Simulation summary

HSE06 predicts that Si2H6Se in P43212 has a calculated band gap Eg of 4.82 eV.

r2SCAN predicts that rhombohedral CaIrAl4As2 in R-3m has a ρ of 5.07 g/cm³, a decomposition energy (negative if stable) of 13 meV per atom, an E_coh of 4.55 eV atom⁻¹ and a density of states at the Fermi level of 0.10 per eV per atom.

r2SCAN gives a monoclinic Sc2NiCu(21-1) slab in P21/m (non-spin-polarized) a γ_surf of 1.45 J/m^2.

HSE06+D3 gives HgCdTe2 in Pna21 a calculated band gap Eg of 0.90 eV.

r²SCAN+rVV10 with HSE06 band edges predicts that the antimony vacancy (V_Sb) in chalcopyrite CdSiSb2 (under the most favorable growth conditions for the defect) (remark: further charges may be stable) has a formation energy at the VBM for charge state 0 of 1.88 eV, a formation energy at the VBM for charge state -1 of 1.90 eV, a formation energy at the VBM for charge state -2 of 2.72 eV and a formation energy at the VBM for charge state -3 of 3.84 eV.

GW (G0W0@r²SCAN) gives rhombohedral Sr3Sb2O8 in R-3m ((0001) in-plane biaxial strain of +2%, no out-of-plane cell relaxation) a calculated lowest direct bandgap of 5.002 eV.

HSE06 gives a tetragonal lithium scandium tetrafluoride(112) slab in I41/a (F termination above F and F, from the bulk band edges) a surface electron affinity (EA) of 1.87 eV.

r2SCAN gives tetragonal Yb2InGe2 in P4/mbm an imaginary part of the interband dielectric function at 3 eV of 14 and an imaginary part of the interband dielectric function at 5 eV of 6.4.

r2SCAN gives non-crystalline Zn-doped Ga2O3 (6 cation % Zn) (remark: a learned potential made the glass) a low-frequency dielectric constant of 11.072.

r²SCAN+U gives orthorhombic FeSc2NpO8 in Cmmm a formation enthalpy of -2.97 eV atom⁻¹.

r2SCAN gives rhombohedral Sc2SeS in R3m (remark: metallic, and in good metals electrons carry most of the heat) a Pugh ratio (K/G) of 1.57, a longitudinal speed of sound of 6.40 km/s, a transverse speed of sound of 3.76 km/s, a vm of 4.16 km/s, a Debye temperature of 464 K and a minimum lattice thermal conductivity κ_min of 1.1 W/(m·K).

r²SCAN+rVV10 with HSE06 band edges gives Pa-3 SrN2O6(100) on Pm-3m SrTiO3(100) a valence-band offset (SrN2O6 minus SrTiO3) of -1.29 eV and a conduction-band offset (SrN2O6 minus SrTiO3) of 1.16 eV.